Simulation summary

[vdW-DF3-opt2] Mn₂ZnAs₂ (#164): unit cell volume = 87.10 Å³, number of formula units Z = 1